{"formula": "hexagonal FeGe", "sg": "P6/mmm", "case": "(10-10) surface, ending in half a plane of FeGe over Ge", "xc": "DFT (r2SCAN)", "moment within spheres of topmost atoms (Fe) [μB]": 2.58}
{"formula": "CsMnI3", "sg": "P63/mmc", "case": "(11-20) surface, ending in half a plane of I over CsMnI", "xc": "r2SCAN+U+rVV10", "moment within spheres of topmost atoms (Mn) [μB]": 4.58}
{"formula": "KMnF4·H2O (11-1) surface", "sg": "C2/c, monoclinic", "case": "top layer H, then K", "xc": "r2SCAN+U", "moment within spheres of topmost atoms (Mn) [μB]": 3.25}
{"formula": "Ba2Cu(PO4)2", "sg": "C2/m", "case": "(20-1) surface, ending in Ba over O", "xc": "DFT (r2SCAN)", "moment within spheres of topmost atoms (Cu) [μB]": 0.69}
{"formula": "VAuGa intermetallic", "sg": "P4/nmm, tetragonal", "case": "(100) surface, top layer VAuGa, then VAuGa", "xc": "DFT (r2SCAN)", "moment within spheres of topmost atoms (V) [μB]": 2.18}
{"formula": "ScFe4Al intermetallic", "sg": "F-43m, cubic", "case": "(100) surface, top layer half a layer of Sc, then 2 Fe", "xc": "DFT (r2SCAN)", "moment within spheres of topmost atoms (Sc) [μB]": 0.50, "moment within spheres of topmost atoms (Fe) [μB]": 2.82}
{"formula": "cubic perovskite SrVO3 (110) surface", "case": "top layer half a layer of O, then SrVO", "xc": "DFT (r2SCAN)", "moment within spheres of topmost atoms (V) [μB]": 0.57}
{"formula": "lanthanum copper molybdenum oxide La4Cu3MoO12", "sg": "P21/m, monoclinic", "case": "(001) surface, top layer O, then La2MoO5", "xc": "DFT (r2SCAN)", "moment within spheres of topmost atoms (Cu) [μB]": 0.56}